Computed values

Crystal; Symmetry; Theory; Result
AgSe₇SiY₃; P6₃, no. 173; r²SCAN; cell volume (Z = 2) 567.4 Å³
N₂Sr₂Zn; I4/mmm, no. 139; r²SCAN; cell volume (Z = 2) 189.6 Å³
Ni₃RuSi₈; P4/mmm, no. 123; GGA-PBE; "cell volume 165.8 Å³; number of formula units Z 1; volume per atom 13.82 Å³"
CN₃Ta₄; Cmmm, no. 65; SevenNet-0 (machine-learned potential); cell volume (Z = 2) 175.7 Å³
γ-Au₅Zn₈; -; GGA-PBE; "cell volume 837.6 Å³; number of formula units Z 4; volume per atom 16.11 Å³"
Mg₂Rh₅Si₂Zn; P4/mbm, no. 127; r²SCAN; cell volume (20 atoms) 289.4 Å³
AlAs₃Ga₂; I4̄m2, no. 119; r²SCAN; "cell volume 273.6 Å³; number of formula units Z 2; volume per atom 22.80 Å³"
Pt3Si; Pm-3m; DFT-LDA; cell volume (Z = 1) 56.74 Å³